DFT results

Formula & Symmetry & Case & Functional & Change in net spin moment caused by a single vacancy [μ_B] \\
\hline
Cu$_{2}$SnSeS$_{2}$ & Cmc2$_{1}$ & neutral missing copper atom & r2SCAN & 0.00 \\
GaO & Pbca & neutral Ga vacancy & r2SCAN & 0.00 \\
Bi2WO6 & Pca21 & neutral O vacancy & r2SCAN & 0.00 \\
CaBe$_{2}$N$_{2}$ (calcium beryllium nitride) & I4/mcm & neutral missing nitrogen atom & r2SCAN & 1 \\
Mg2VO3 & Immm & neutral V vacancy & r2SCAN+U & 1 \\
Pb$_{3}$TiO$_{5}$ (lead titanium oxide) & P2$_{1}$/m & neutral missing oxygen atom & r2SCAN & 0.00 \\
Cu2 Hg1 S2 Sn1 Te2 & No. 5 & neutral vacant S site & r2SCAN+rVV10 & 0.00 \\